K₂PtH₄ (space group P4₂/mnm) by r2SCAN -> vibrational free energy (50 K) 123 meV/atom, vibrational free energy (100 K) 120 meV/atom, vibrational free energy (200 K) 106 meV/atom, vibrational free energy (298 K) 86 meV/atom, vibrational free energy (600 K) -4 meV/atom, vibrational free energy (1000 K) -170 meV/atom
CuS2O5 (space group C2/c) by r2SCAN+rVV10 -> vibrational free energy (50 K) 79 meV/atom, vibrational free energy (100 K) 77 meV/atom, vibrational free energy (200 K) 66 meV/atom, vibrational free energy (298 K) 48 meV/atom, vibrational free energy (600 K) -40 meV/atom, vibrational free energy (1000 K) -210 meV/atom
Cs₃Er₂Br₉ (space group R3̄c) by r2SCAN+rVV10 -> vibrational free energy (50 K) 14 meV/atom, vibrational free energy (100 K) 4 meV/atom, vibrational free energy (200 K) -32 meV/atom, vibrational free energy (298 K) -80 meV/atom, vibrational free energy (600 K) -270 meV/atom, vibrational free energy (1000 K) -582 meV/atom
MnIn₂SnO₆ (space group R3) by r2SCAN+U -> vibrational free energy (50 K) 62 meV/atom, vibrational free energy (100 K) 60 meV/atom, vibrational free energy (200 K) 51 meV/atom, vibrational free energy (298 K) 34 meV/atom, vibrational free energy (600 K) -56 meV/atom, vibrational free energy (1000 K) -230 meV/atom